1. herzenbergite (stannous sulfide), ultrathin sheet, 2L: rev-vdW-DF2 cleavage energy 0.52 J m-2
2. In2Ga4SeS5 (Cm), sheet, 2 layers: PBE+D3(BJ) cleavage energy 0.31 J m-2
3. NiO8ICl (R3), ultrathin sheet, layer count 1: r2SCAN+rVV10 cleavage energy 0.24 J m-2
4. 4H-stannic sulfide (P6_3mc), ultrathin sheet, layer count 1: PBE+D3(BJ) cleavage energy 0.31 J m-2
5. MgSn2O3 (Cmme), ultrathin sheet, layer count 1: r2SCAN+D3(BJ) cleavage energy 0.31 J m-2
6. boron nitride (BN) (P-6m2), ultrathin sheet, layer count 1: rev-vdW-DF2 cleavage energy 0.35 J m-2
7. TaSnS4 (P2/m), ultrathin sheet, 2L: r2SCAN+D3(BJ) cleavage energy 0.36 J m-2
8. alpha-TiNI (Pmmn), sheet, 2 layers: LDA cleavage energy 0.15 J m-2
9. WMoSe4 (Pmmn), ultrathin sheet, layer count 1: optB88-vdW cleavage energy 0.41 J m-2
10. GeSSe (P3m1), ultrathin sheet, layer count 1: PET-OMat-S+D3(BJ) (machine-learned potential) cleavage energy 0.34 J m-2
11. Pd3P2S8 (P-3m1), sheet, 1 layer: PET-OMat-S+D3(BJ) (machine-learned potential) cleavage energy 0.48 J m-2
12. PtSSe (P2_1/m), ultrathin sheet, layer count 1: r2SCAN+D3(BJ) cleavage energy 0.41 J m-2
13. 1T-SnSSe, ultrathin sheet, 4L: LDA cleavage energy 0.20 J m-2
14. W4MoS10 (Cm), ultrathin sheet, 2L: PBE+D3(BJ) cleavage energy 0.57 J m-2
15. 3R graphite (carbon), ultrathin sheet, 2L: LDA cleavage energy 0.14 J m-2
16. Fe3SSe2 (P3m1), ultrathin sheet, layer count 1: PBE+D3(BJ) cleavage energy 0.51 J m-2
17. PbF4 (I4/mmm), sheet, 2 layers: PBE+D3(BJ) cleavage energy 0.28 J m-2
18. TaWS4 (Cm), ultrathin sheet, layer count 1: PBE+D3(BJ) cleavage energy 0.60 J m-2
19. HfZrSe2Te2 (Cm), ultrathin sheet, layer count 1: rev-vdW-DF2 cleavage energy 0.35 J m-2
20. Cu2WS4 (P-42m), sheet, 2 layers: r2SCAN+D3(BJ) cleavage energy 0.35 J m-2
21. Pt3Se4S2 (R3), sheet, 1 layer: LDA cleavage energy 0.37 J m-2
22. HfSeTe (P-3m1), ultrathin sheet, 2L: LDA cleavage energy 0.34 J m-2
23. Mo3Se5Te (Cm), ultrathin sheet, layer count 1: PET-OMAD-S+D3(BJ) (machine-learned potential) cleavage energy 0.89 J m-2
24. MoSeTe (P6_3mc), ultrathin sheet, 3L: PET-OMat-S+D3(BJ) (machine-learned potential) cleavage energy 0.62 J m-2